Calculated properties

Q: What does r2SCAN+rVV10 give for AlB2-type uranium diboride?
A: The unit cell volume is 33.18 Å³ and the number of formula units Z is 1.

Task: estimate the MACE-MPA-0 (machine-learned potential) result for TiMnPtAl in F-43m.
Answer: unit cell volume (Z = 4) 223.8 Å³